First-principles data

monoclinic As3 Ga4 In2 N3 (No. 8) by PBE+D3 → volume of the conventional unit cell (24 atoms) 441.5 Å³
hexagonal C1 Cs1 F1 O3 Sn1 (No. 187) by SevenNet-0 (machine-learned potential) → volume of the conventional unit cell (Z = 1) 128.2 Å³
orthorhombic As2 Ca2 Ge1 Pd4 Si1 (No. 38) by SevenNet-0 (machine-learned potential) → conventional cell volume 378.8 Å³, number of formula units Z 2
rhombohedral N4 Nb1 Ti2 V1 (No. 160) by PBEsol → unit-cell volume (hexagonal axes) 225.3 Å³, number of atoms in the cell 24
hexagonal Al3 Li2 O6 Pt1 (No. 194) by r2SCAN → volume of the conventional unit cell (24 atoms) 211.0 Å³, volume per atom 8.790 Å³
orthorhombic Ge1 Si1 (No. 24) by PBEsol → unit cell volume (16 atoms) 340.7 Å³, volume per atom 21.29 Å³
tetragonal Fe6 Sb1 Si1 (No. 123) by PET-OMat-S (machine-learned potential) → unit-cell volume 96.64 Å³, number of atoms in the cell 8
monoclinic Pd1 Re1 Se2 Te2 (No. 6) by r²SCAN+rVV10 → unit cell volume (6 atoms) 136.7 Å³